compound & space group & method & result \\
\hline
HoFe3Ge2 & Pnma & r²SCAN & conventional cell volume (24 atoms) 371.5 Å³ \\
ThCr2Si2-type ScCo2Si2 & - & vdW-DF & unit-cell volume 142.6 Å³; number of atoms in the cell 10; volume per atom 14.26 Å³ \\
anatase TiO2 & I41/amd & LAK & volume of the conventional unit cell 140.8 Å³; number of formula units Z 4 \\
TiPd2Zn & P4/mmm & PBE & unit cell volume (Z = 1) 61.09 Å³ \\
Cs2Ga3(As3O10)(AsO4)2 & C2/c & r2SCAN+rVV10 & volume of the conventional unit cell 1687 Å³; number of atoms in the cell 112 \\
Ba2Au4ZnGaIn2 & C222 & r²SCAN & unit cell volume (Z = 2) 494.3 Å³ \\
3R-ZrCl2 & R3m & r2SCAN0 & volume of the conventional unit cell (hexagonal axes) 201.2 Å³; number of atoms in the cell 9 \\
body-centered cubic Ag & - & LDA & conventional cell volume 32.22 Å³; number of atoms in the cell 2; volume per atom 16.11 Å³ \\
Mo2IrNi & P4/mmm & r2SCAN+rVV10 & unit cell volume (4 atoms) 55.03 Å³ \\
CsVSe2 & C2/c & r²SCAN & unit-cell volume (Z = 4) 560.1 Å³; volume per atom 35.01 Å³ \\
Sc3Ir2Sn & P4/mmm & r²SCAN & unit cell volume (Z = 1) 112.8 Å³; volume per atom 18.80 Å³ \\
fergusonite DyNbO4 & - & r²SCAN & unit cell volume (24 atoms) 294.7 Å³; volume per atom 12.28 Å³ \\
RbKPb2S3 & Cm & LDA & unit-cell volume 408.6 Å³; number of formula units Z 2 \\
MgBe2N2 & P-3m1 & r²SCAN & volume of the unit cell 37.85 Å³; number of formula units Z 1; volume per atom 7.570 Å³ \\
La2V2O3Se2 & I4/mmm & r²SCAN & conventional cell volume 309.4 Å³; number of formula units Z 2; volume per atom 17.19 Å³ \\
Na2Cr2SiSe6 & C2/m & r²SCAN & volume of the conventional unit cell 485.8 Å³; number of formula units Z 2 \\